DFT results

| formula | space group | method | result |
|---|---|---|---|
| tetragonal Co2CdAsP | I4mm | DFT (PBEsol) | volume of the conventional unit cell 140.6 Å³; number of formula units Z 2 |
| Cu7S4 | Pnma | r2SCAN meta-GGA | volume of the conventional unit cell 668.4 Å³; number of formula units Z 4 |
| monoclinic Ir3La2Ca3O14 | C2/m | r2SCAN meta-GGA | volume of the conventional unit cell 581.2 Å³; number of atoms in the cell 44 |
| rhombohedral BiAgS2 | R-3m | PET-OMat-S (machine-learned potential) | volume of the conventional unit cell (hexagonal axes, 12 atoms) 353.3 Å³; volume per atom 29.44 Å³ |
| tetragonal Ga3Zn4PdY2 | P-4m2 | r2SCAN meta-GGA | volume of the conventional unit cell (Z = 1) 179.2 Å³; volume per atom 17.92 Å³ |
| cubic GaCa3O | Pm-3m | HSE06 hybrid DFT | volume of the conventional unit cell (Z = 1) 110.4 Å³ |
| Cs2HgGeBr6 | P4/mmm | DFT (PBE) | volume of the conventional unit cell (20 atoms) 726.7 Å³ |
| AgZn5 | P4/mmm | SOGGA | volume of the conventional unit cell 85.68 Å³; number of atoms in the cell 6 |
| cotunnite-type BaI2 | - | DFT (PBE) | volume of the conventional unit cell 527.6 Å³; number of atoms in the cell 12 |
| monoclinic AlGaSbAs | Cm | DFT (PBE) | volume of the conventional unit cell (8 atoms) 213.6 Å³; volume per atom 26.70 Å³ |
| monoclinic Zn3Sb2P4 | P2 | r²SCAN+rVV10 | volume of the conventional unit cell (36 atoms) 830.9 Å³ |
| Zn4SbP3Br4 | Cm | r²SCAN+D3(BJ) | volume of the conventional unit cell (24 atoms) 605.0 Å³ |